DFT results

monoclinic LuHOSe (P21/m) was studied in r²SCAN+D3(BJ) (remark: doubtful), where its direction-averaged hole mass m_h (harmonic mean) equals 0.765 m₀.
rhombohedral NaIrSe2 (R3m) was studied in r²SCAN, where its direction-averaged hole mass m_h (harmonic mean) equals 1.030 m₀.
monoclinic RbScSeS (Pc) ((2,2) superlattice) was studied in r²SCAN (remark: doubtful), where its direction-averaged hole mass m_h (harmonic mean) equals 0.556 m₀.
Within GGA-PBEsol, trigonal ordered Sn0.5Si0.5O2 (P312) (ordering with P312 symmetry, 88% of pairs unlike) is found to have a direction-averaged hole mass m_h (harmonic mean) of 3.070 m₀ and a ΔE vs. P63 order of -0.838 meV/atom.
Within GGA-PBEsol, scheelite SrWO4 (I41/a) (+3% uniaxial strain along [110]) (remark: doubtful) is found to have a direction-averaged hole mass m_h (harmonic mean) of 2.318 m₀.
Within r²SCAN+rVV10, orthorhombic MgCdHgS3 (C2221) is found to have a direction-averaged hole mass m_h (harmonic mean) of 0.431 m₀.
Within rVV10, rhombohedral MgSiS3 (R-3) is found to have a direction-averaged hole mass m_h (harmonic mean) of 0.730 m₀, a Hill shear modulus of 40.49 GPa, a polycrystalline Young's modulus (Hill) of 103.6 GPa, an elastic modulus C11 of 150.7 GPa and an elastic modulus C12 of 60.80 GPa.
Within TASK, monoclinic ordered Al0.625Ga0.375Sb0.5As0.5 (Cm) is found to have a direction-averaged hole mass m_h (harmonic mean) of 0.223 m₀.
triclinic C32H22CuN8O4S4 (P1) (at 4 gigapascals) was studied in AK13 (remark: doubtful), where its direction-averaged hole mass m_h (harmonic mean) equals 2.639 m₀.
triclinic C22H24Se4 (P-1) (using the C22H24S4 cell parameters) was studied in r²SCAN+D3(BJ), where its direction-averaged hole mass m_h (harmonic mean) equals 1.611 m₀.
Within LDA, tetragonal Cu2GaBS4 (I-42m) is found to have a direction-averaged hole mass m_h (harmonic mean) of 0.367 m₀.
Within BLYP, orthorhombic NaO (disodium peroxide) (Immm) is found to have a direction-averaged hole mass m_h (harmonic mean) of 3.106 m₀.
Within GFN1-xTB (tight binding), tetragonal ordered Ge0.2Si0.8C (I-4) is found to have a direction-averaged hole mass m_h (harmonic mean) of 0.702 m₀.
HfZr2S3Se3 (Cm) (+1.6% biaxial strain in the (001) plane, other dimensions held) was studied in r²SCAN+D3(BJ), where its direction-averaged hole mass m_h (harmonic mean) equals 0.766 m₀, its elastic strain energy equals 5.743 meV/atom and its avg. in-plane stress (+ = tension) equals 2.415 GPa.
Within r²SCAN, Na4BaAs2 (R-3m) is found to have a direction-averaged hole mass m_h (harmonic mean) of 0.696 m₀.
Within rVV10, monoclinic XeC2O4F2 (C2/m) (under biaxial strain of -3% in the (100) plane) (remark: doubtful) is found to have a direction-averaged hole mass m_h (harmonic mean) of 3.703 m₀.
Within r²SCAN+rVV10, cubic ReSeTe (F-43m) is found to have a direction-averaged hole mass m_h (harmonic mean) of 0.416 m₀.
tetragonal Pb3Sn2S3Se2 (I4mm) was studied in WC (remark: doubtful: the gap is so narrow that the bands may be inverted), where its direction-averaged hole mass m_h (harmonic mean) equals 0.174 m₀.
β-TeO2 (Pbca) (+1.6% uniaxial strain along [001]) was studied in rev-vdW-DF2 (remark: doubtful), where its direction-averaged hole mass m_h (harmonic mean) equals 0.872 m₀.
rhombohedral Ca3MgO8 (R-3) was studied in GGA-PBEsol, where its direction-averaged hole mass m_h (harmonic mean) equals 1.812 m₀ and its energy of mixing ΔE_mix (reference states: MgO2 and CaO2, both in space group Pa-3) equals 19.59 meV/atom.
monoclinic ordered Sr3As1.5P0.5 (Cm) was studied in PBEsol+D3, where its direction-averaged hole mass m_h (harmonic mean) equals 0.283 m₀.
orthorhombic Li2MgI4 (Cmmm) was studied in GGA-PBEsol, where its direction-averaged hole mass m_h (harmonic mean) equals 0.815 m₀, its Hill shear modulus equals 11.99 GPa, its polycrystalline Young's modulus (Hill) equals 29.50 GPa, its Poisson's ratio from the Hill-averaged bulk and shear moduli equals 0.230 and its longitudinal sound velocity v_l (polycrystalline) equals 2.786 km/s.
tetragonal Al2S2Te (I41md) was studied in GGA-PBEsol, where its direction-averaged hole mass m_h (harmonic mean) equals 1.724 m₀, its Hill shear modulus equals 20.11 GPa, its polycrystalline Young's modulus (Hill) equals 48.66 GPa, its elastic modulus C11 equals 60.57 GPa, its elastic modulus C12 equals 9.24 GPa and its elastic modulus C13 equals 15.00 GPa.
monoclinic InBN2 (C2/m) was studied in r²SCAN+rVV10 (remark: doubtful), where its direction-averaged hole mass m_h (harmonic mean) equals 1.305 m₀.
monoclinic ordered Cs0.5Rb0.5NaCdO2 (Cm) was studied in r²SCAN (remark: doubtful), where its direction-averaged hole mass m_h (harmonic mean) equals 2.817 m₀.
triclinic C9H11ClN2O (P-1) (at 2 gigapascals) was studied in optB88-vdW (remark: doubtful), where its direction-averaged hole mass m_h (harmonic mean) equals 1.700 m₀.
monoclinic SnZrGe2O7 (C2) was studied in mTASK (remark: doubtful), where its direction-averaged hole mass m_h (harmonic mean) equals 2.100 m₀.
Within GGA-PBEsol, monoclinic Lu2Si2O7 (lutetium disilicate) (C2/m) (at 3 gigapascals) is found to have a direction-averaged hole mass m_h (harmonic mean) of 2.628 m₀.
Within r²SCAN+rVV10, orthorhombic ordered In0.6Ga0.4P0.8As0.2 (Imm2) is found to have a direction-averaged hole mass m_h (harmonic mean) of 0.178 m₀.
RhTeCl (C2/m) (+3.6% shear strain between [001] and [010]) was studied in r²SCAN+D3(BJ), where its direction-averaged hole mass m_h (harmonic mean) equals 1.217 m₀, its elastic strain energy equals 2.972 meV/atom and its shear stress τ equals 1.137 GPa.
TaWReS6 (Cm) was studied in optB88-vdW, where its direction-averaged hole mass m_h (harmonic mean) equals 0.770 m₀.
cubic Sr4SO3 (P-43m) was studied in r²SCAN (remark: doubtful), where its direction-averaged hole mass m_h (harmonic mean) equals 3.364 m₀.